Calculated properties

HfCaSb₂ (R3̄m)
functional: r²SCAN+rVV10
shear modulus: 37 GPa
Young's modulus: 92 GPa

SnCoS (P2₁/c)
functional: r2SCAN
shear modulus: 84.0 GPa
Young's modulus: 204 GPa
Poisson ratio: 0.21
density: 7.03 g/cm³
hydrostatic bulk modulus: 119 GPa
universal anisotropy index: 0.38

VRuIrPt (Pmmm)
functional: r2SCAN
shear modulus: 202 GPa
Young's modulus: 500 GPa
Poisson ratio: 0.24
density: 16.1 g/cm³
hydrostatic bulk modulus: 314 GPa
universal anisotropy index: 0.36

Mn₂SrP₂ (I4/mmm)
functional: r2SCAN
shear modulus: 29 GPa
Young's modulus: 74 GPa

BaKPO₄ (Pnma)
functional: r2SCAN
shear modulus: 31.1 GPa
Young's modulus: 79.7 GPa
Poisson ratio: 0.28
density: 4.13 g/cm³
hydrostatic bulk modulus: 61.0 GPa
universal anisotropy index: 0.13
measured: BaKPO4 (Pnma): density = 4.14 g/cm³ (Eu-doped)

Ga₂Ni₆Ho₃ (Im3̄m)
functional: r2SCAN
shear modulus: 59.1 GPa
Young's modulus: 151 GPa
Poisson ratio: 0.28
density: 9.64 g/cm³
hydrostatic bulk modulus: 114 GPa
universal anisotropy index: 0.32

Al₅CuFe₄ (P4/mmm)
functional: r2SCAN
shear modulus: 91.1 GPa
Young's modulus: 219 GPa
Poisson ratio: 0.20
density: 5.66 g/cm³
hydrostatic bulk modulus: 122 GPa
universal anisotropy index: 0.94

Rh₇Mg₄Sb₆ (Im3̄m)
functional: r2SCAN
shear modulus: 66.7 GPa
Young's modulus: 171 GPa
Poisson ratio: 0.28
density: 8.36 g/cm³
hydrostatic bulk modulus: 130 GPa
universal anisotropy index: 0.02

Cr7C3 (P63mc)
functional: r2SCAN
shear modulus: 112 GPa
Young's modulus: 287 GPa
measured: Cr7C3 (phase not stated): Young's modulus = 372 GPa

Al₃Ca₃Ba₂Ge₄ (P6̄2m)
functional: r2SCAN
shear modulus: 25.3 GPa
Young's modulus: 63.5 GPa
Poisson ratio: 0.26
density: 3.85 g/cm³
hydrostatic bulk modulus: 43.2 GPa
universal anisotropy index: 0.54

Al₄Cu₉Sr (R3̄m)
functional: r2SCAN
shear modulus: 35 GPa
Young's modulus: 93 GPa

InZnF₄ (P1)
functional: r2SCAN
shear modulus: 30.4 GPa
Young's modulus: 81.3 GPa
Poisson ratio: 0.34
density: 5.70 g/cm³
hydrostatic bulk modulus: 76.3 GPa
universal anisotropy index: 1.2

AgGeTeO₆ (C2/c)
functional: r2SCAN
shear modulus: 49.4 GPa
Young's modulus: 130 GPa
Poisson ratio: 0.31
density: 6.23 g/cm³
hydrostatic bulk modulus: 100 GPa
universal anisotropy index: 1.7

C₁₂H₂₆S₂ (P1̄)
functional: r²SCAN+rVV10
shear modulus: 7.7 GPa
Young's modulus: 19.5 GPa
Poisson ratio: 0.27
density: 1.23 g/cm³
hydrostatic bulk modulus: 11.4 GPa
universal anisotropy index: 5.2

Rh2MnSb (I4/mmm)
functional: r2SCAN
shear modulus: 74.8 GPa
Young's modulus: 197 GPa
Poisson ratio: 0.32
density: 10.4 g/cm³
hydrostatic bulk modulus: 183 GPa
universal anisotropy index: 0.44

Zr8Al4C11 (R-3m)
functional: r2SCAN
shear modulus: 155 GPa
Young's modulus: 374 GPa

LaB₂C₂ (P4/mbm)
functional: PBEsol
shear modulus: 122 GPa
Young's modulus: 296 GPa

FeZnBa₂O₆ (Fm3̄m)
functional: r²SCAN+U
shear modulus: 54.3 GPa
Young's modulus: 142 GPa
Poisson ratio: 0.31
density: 6.46 g/cm³
hydrostatic bulk modulus: 125 GPa
universal anisotropy index: 0.73

InSrP (P4/nmm)
functional: r2SCAN
shear modulus: 26 GPa
Young's modulus: 64 GPa

CuSeO₃ (P1̄)
functional: r2SCAN
shear modulus: 17.7 GPa
Young's modulus: 42.9 GPa
Poisson ratio: 0.21
density: 4.67 g/cm³
hydrostatic bulk modulus: 15.9 GPa
universal anisotropy index: 5.4

SnZnCuTi (Pmmm)
functional: r2SCAN
shear modulus: 65.9 GPa
Young's modulus: 166 GPa
Poisson ratio: 0.26
density: 7.72 g/cm³
hydrostatic bulk modulus: 117 GPa
universal anisotropy index: 0.12

LaAu2Bi (P63/mmc)
functional: r²SCAN+rVV10
shear modulus: 17.7 GPa
Young's modulus: 49.5 GPa
Poisson ratio: 0.40
density: 12.4 g/cm³
hydrostatic bulk modulus: 83.9 GPa
universal anisotropy index: 2.9

Gd2(C2O4)(HPO3)2·4H2O (P-1)
functional: r2SCAN
shear modulus: 22.8 GPa
Young's modulus: 58.4 GPa
Poisson ratio: 0.28
density: 3.30 g/cm³
hydrostatic bulk modulus: 37.6 GPa
universal anisotropy index: 2.3

HfZrTiPd4As4 (Pm)
functional: r2SCAN
shear modulus: 56.2 GPa
Young's modulus: 148 GPa
Poisson ratio: 0.32
density: 8.97 g/cm³
hydrostatic bulk modulus: 135 GPa
universal anisotropy index: 0.22